W<sub>2</sub>Cr<sub>3</sub>Ga (P6<sub>3</sub>/mmc); revTPSS; total magnetic moment per formula unit: 0.00 μB
spinel CdFe<sub>2</sub>O<sub>4</sub> (Fd-3m); revPBE+D3 (remark: in its own antiferromagnetic order); total magnetic moment per formula unit: 0.00 μB